First-principles data

compound & space group & method & remark & result \\
\hline
GaAs & R$\bar{3}$m, rhombohedral & GFN1-xTB (tight binding) & - & volume of the conventional unit cell (hexagonal axes, Z = 6) 305.4 Å³ \\
V$_2$Au & C2/m, monoclinic & WC & - & volume of the conventional unit cell 173.6 Å³; number of formula units Z 4 \\
W$_3$Mo & Cmcm, orthorhombic & DFT (r2SCAN) & - & conventional cell volume 253.4 Å³; number of formula units Z 4 \\
LiSr$_2$IO$_6$ & I4/m, tetragonal & DFT (r2SCAN) & - & volume of the conventional unit cell 248.2 Å³; number of atoms in the cell 20 \\
MgAl$_2$Ge$_2$ & P$\bar{3}$m1, trigonal & DFT-PBEsol & - & unit cell volume (Z = 1) 97.60 Å³ \\
MgSnO$_3$ & R32, rhombohedral & MACE-MPA-0 (machine-learned potential) & - & volume of the unit cell (hexagonal axes) 349.0 Å³; number of formula units Z 6 \\
Ba8ZnCd3 & C2/m & DFT (r2SCAN) & - & unit-cell volume (24 atoms) 1111 Å³ \\
YV$_2$Ir$_2$ & I4/mmm, tetragonal & DFT (r2SCAN) & - & cell volume (10 atoms) 179.9 Å³ \\
HfV$_3$Si$_4$ & Pm, monoclinic & DFT (LDA) & - & volume of the unit cell 108.7 Å³; number of atoms in the cell 8 \\
Mn$_5$SnO$_8$ & P1, triclinic & r2SCAN+U & - & volume of the conventional unit cell 332.1 Å³; number of formula units Z 2 \\
K$_4$Au$_4$SeS$_3$ & Pm, monoclinic & PET-MAD-S 1.6 (machine-learned potential) & - & unit cell volume 381.3 Å³; number of formula units Z 1 \\
TaRu$_3$ & Pm$\bar{3}$m, cubic & PET-OMat-S (machine-learned potential) & - & unit-cell volume 59.17 Å³; number of formula units Z 1; volume per atom 14.79 Å³ \\
La$_2$MgVN & P4/mmm, tetragonal & DFT (r2SCAN) & - & unit cell volume (Z = 1) 113.9 Å³ \\
Cd$_2$SeS & Cm, monoclinic & PET-OMAD-S (machine-learned potential) & - & conventional cell volume (24 atoms) 633.2 Å³ \\
Cu$_2$CaO$_2$ & I4$_1$/amd, tetragonal & MACE-MPA-0 (machine-learned potential) & - & unit-cell volume 271.8 Å³; number of formula units Z 4 \\
Sr$_3$CaSO$_3$ & Amm2, orthorhombic & DFT-PBEsol & - & unit-cell volume (Z = 2) 292.5 Å³ \\
ScB$_6$N$_7$ & Fmm2, orthorhombic & PET-OMat-S+D3(BJ) (machine-learned potential) & - & unit cell volume 512.8 Å³; number of formula units Z 4 \\
MgBeZn4S6 & Cm & hybrid DFT (HSE06) & - & volume of the conventional unit cell 463.6 Å³; number of formula units Z 2 \\
InZrAg & P6$_3$/mmc, hexagonal & BLYP & - & cell volume V 131.7 Å³; number of atoms in the cell 6 \\
Pt$_3$Ni$_5$ & I$\bar{4}$m2, tetragonal & MACE-MPA-0 (machine-learned potential) & - & volume of the unit cell 205.8 Å³; number of atoms in the cell 16 \\
Mn$_2$OSe & R$\bar{3}$m, rhombohedral & DFT-PBEsol & - & volume of the conventional unit cell (hexagonal axes, 12 atoms) 158.9 Å³ \\
RuRh2Pt & P4mm & DFT-PBEsol & - & volume of the unit cell (Z = 1) 55.54 Å³; volume per atom 13.89 Å³ \\
Sc$_4$Co$_2$In$_5$ & P2/m, monoclinic & DFT (r2SCAN) & - & unit cell volume (Z = 1) 224.6 Å³; volume per atom 20.42 Å³ \\
TiNbO$_4$ & Cmmm, orthorhombic & DFT-PBE & - & conventional cell volume 136.1 Å³; number of atoms in the cell 12 \\
Mo1 O12 Ru1 Sr4 Ti2 & I4/mmm, tetragonal & SevenNet-0 (machine-learned potential) & - & cell volume (Z = 2) 506.7 Å³; volume per atom 12.67 Å³ \\
Ag2Se & P212121 & PET-OMAD-S+D3(BJ) (machine-learned potential) & doubtful: it relaxed to a cell whose proportions differ from the given one's by over 8% & unit cell volume 216.2 Å³; number of atoms in the cell 12 \\
LaZnAsN & R3m, rhombohedral & r2SCAN+D3(BJ)-ATM+SOC & - & cell volume V (hexagonal axes) 246.0 Å³; number of atoms in the cell 12 \\
FeCo2B & Pnma & PET-OMat-S (machine-learned potential) & - & unit cell volume (16 atoms) 152.6 Å³ \\
YCu$_3$P$_2$ & P$\bar{3}$m1, trigonal & hybrid DFT (HSE06) & - & unit cell volume 90.50 Å³; number of atoms in the cell 6 \\
AuS & P6$_3$/mmc, hexagonal & r2SCAN+D3(BJ) & - & volume of the unit cell (Z = 2) 74.09 Å³; volume per atom 18.52 Å³ \\
Ni2ZnGe & Fm-3m & DFT (r2SCAN) & - & unit-cell volume 188.8 Å³; number of atoms in the cell 16; volume per atom 11.80 Å³ \\
Pb$_2$Ge$_2$Se$_2$TeS & Pm, monoclinic & rVV10 & - & conventional cell volume 229.2 Å³; number of formula units Z 1 \\